Computed values

monoclinic Sn₂Cu₃Ag₃ (Pm, no. 6) by revPBE → cell volume V (Z = 1) 141.6 Å³
M'-type yttrium tantalate by revPBE → cell volume V 155.3 Å³, number of formula units Z 2
orthorhombic CdAlLa₂ (Cmmm, no. 65) by HSE06 → cell volume V 233.0 Å³, number of atoms in the cell 8
rhombohedral GeSiC₂ (R3m, no. 160) by r²SCAN → cell volume V (hexagonal axes) 139.3 Å³, number of formula units Z 3, volume per atom 11.60 Å³
tetragonal NiFeBaAs₂ (P4/nmm, no. 129) by r²SCAN → cell volume V 208.6 Å³, number of atoms in the cell 10
trigonal Ga₃Sr₃Ge₂SbO₁₄ (P321, no. 150) by r²SCAN → cell volume V 313.0 Å³, number of atoms in the cell 23
orthorhombic ordered Ga₀.₇₅Al₀.₂₅Sb (Amm2, no. 38) by PBEsol → cell volume V 459.0 Å³, number of atoms in the cell 16, volume per atom 28.69 Å³
tetragonal GaBe₂CuS₄ (I4̄, no. 82) by r²SCAN → cell volume V (Z = 2) 261.4 Å³, volume per atom 16.34 Å³